Q: What does PBE give for YAgF4 in R-3m, No. 166?
A: The conventional cell volume (hexagonal axes) is 274.5 Å³, the number of formula units Z is 3 and the volume per atom is 15.25 Å³.

Q: What does LDA give for VCo3Se4 in P-43m, No. 215?
A: The conventional cell volume (8 atoms) is 139.1 Å³.

Task: estimate the PET-OMat-S (machine-learned potential) result for NiAl5 in C2/m.
Answer: conventional cell volume (12 atoms) 178.2 Å³

Task: estimate the MACE-MPA-0 (machine-learned potential) result for Ni2PdPt3Sb6 in R-3, No. 148.
Answer: conventional cell volume (hexagonal axes, 36 atoms) 724.5 Å³

Task: estimate the rVV10 result for sulvanite-type copper niobium sulfide.
Answer: conventional cell volume 168.0 Å³ and number of formula units Z 1

Q: What does r²SCAN+rVV10 give for RbCuCl3 (rubidium copper trichloride) in P63/mmc, No. 194?
A: The conventional cell volume (10 atoms) is 237.1 Å³ and the volume per atom is 23.71 Å³.

Task: estimate the PBE+D3(BJ) result for Ba3Ge2 in P43212, No. 96.
Answer: conventional cell volume (20 atoms) 696.1 Å³

Q: What does r²SCAN+rVV10 give for SiSb in R3m, No. 160?
A: The conventional cell volume (hexagonal axes) is 340.3 Å³ and the number of formula units Z is 6.